AlO4V (space group No. 119)
functional: DFT-PBE
cell volume V (12 atoms): 125.1 Å³

BGa6Sb7 (space group No. 160)
functional: PET-MAD-S 1.6 (machine-learned potential)
conventional cell volume (hexagonal axes, 42 atoms): 1146 Å³

GaIr2Y2 (space group No. 71)
functional: SevenNet-0 (machine-learned potential)
cell volume (Z = 2): 205.0 Å³

GaGeHf2 (space group No. 51)
functional: DFT (r2SCAN)
cell volume V: 146.0 Å³
number of atoms in the cell: 8

Cl2HgO2Pb2 (space group No. 12)
functional: MACE-MPA-0 (machine-learned potential)
unit cell volume (Z = 2): 320.9 Å³
volume per atom: 22.92 Å³

Ag3F3O3Se (space group No. 146)
functional: r2SCAN+rVV10
cell volume V (hexagonal axes): 420.5 Å³
number of formula units Z: 3

Mn (space group Fm-3m)
functional: DFT-PBE
remark: doubtful
volume of the unit cell: 43.00 Å³
number of atoms in the cell: 4

GeHfO6Sr2 (space group No. 225)
functional: DFT (r2SCAN)
unit cell volume: 492.8 Å³
number of formula units Z: 4

Ga3HfZn3 (space group No. 166)
functional: r2SCAN+SOC
volume of the conventional unit cell (hexagonal axes): 371.4 Å³
number of atoms in the cell: 21

Al5SiS4 (space group I4/m)
functional: DFT-PBEsol
cell volume V (Z = 2): 336.1 Å³

SiB10P10 (space group I41md)
functional: DFT-PBEsol
unit-cell volume (84 atoms): 997.1 Å³

orthorhombic LaO3Sc
functional: SevenNet-0 (machine-learned potential)
cell volume: 271.5 Å³
number of formula units Z: 4
volume per atom: 13.58 Å³

Ca2Pt (space group No. 225)
functional: SevenNet-l3i5 (machine-learned potential)
conventional cell volume (12 atoms): 350.1 Å³
volume per atom: 29.17 Å³

CsAgCuCl4 (space group P21/m)
functional: r2SCAN+rVV10
cell volume V: 368.5 Å³
number of atoms in the cell: 14
volume per atom: 26.32 Å³

SrTe (space group No. 194)
functional: DFT (r2SCAN)
conventional cell volume (Z = 2): 152.9 Å³

Cl4Zr (space group No. 121)
functional: rVV10
unit cell volume: 302.3 Å³
number of formula units Z: 2